DFT results

When K$_{3}$CuS$_{2}$ [I4$_{1}$/amd, tetragonal] is calculated with PET-MAD-S 1.6 (machine-learned potential), the unit cell volume (Z = 8) is 1370 Å³.

When HfRh$_{5}$Al$_{4}$ [P4/mmm, tetragonal] is calculated with r2SCAN, the unit cell volume (10 atoms) is 139.8 Å³.

We ran MACE-MPA-0 (machine-learned potential) on Cd$_{2}$InPO$_{2}$ [I4/mmm, tetragonal] and found that its unit cell volume (Z = 2) is 213.2 Å³ and its volume per atom is 17.77 Å³.

We ran r2SCAN on LaYGa$_{2}$O$_{6}$ [I$\bar{4}$, tetragonal] and found that its unit cell volume (Z = 16) is 2085 Å³.

When TiNbGeC [P$\bar{6}$m2, hexagonal] is calculated with MS2, the unit cell volume (8 atoms) is 108.9 Å³ and the volume per atom is 13.61 Å³.

We ran r2SCAN+U on CuMnO$_{2}$ [C2/m, monoclinic] and found that its unit cell volume (8 atoms) is 92.64 Å³.

When C$_{20}$H$_{11}$Cl$_{2}$F$_{3}$N$_{4}$ [P$\bar{1}$, triclinic] is calculated with r2SCAN+rVV10, the unit cell volume is 929.6 Å³, the number of formula units Z is 2 and the volume per atom is 11.62 Å³.

When Mg$_{2}$CeSi$_{2}$ [P4/mmm, tetragonal] is calculated with SOGGA, the unit cell volume (5 atoms) is 99.45 Å³.

When Li$_{4}$Co$_{3}$Mn(PO$_{4}$)$_{4}$ [Pm, monoclinic] is calculated with r2SCAN+U, the unit cell volume is 288.1 Å³ and the number of atoms in the cell is 28.

We ran r2SCAN on Na$_{3}$LiMo$_{2}$O$_{8}$·6H$_{2}$O [R3c, rhombohedral] and found that its unit cell volume (hexagonal axes, Z = 6) is 2008 Å³.

When Mn$_{3}$Ge [P6$_{3}$/mmc, hexagonal] is calculated with PBE, the unit cell volume is 96.37 Å³, the number of formula units Z is 2 and the volume per atom is 12.05 Å³.

We ran HSE06 on PdTi$_{3}$O$_{8}$ [P2/m, monoclinic] and found that its unit cell volume is 247.2 Å³, its number of atoms in the cell is 24 and its volume per atom is 10.30 Å³.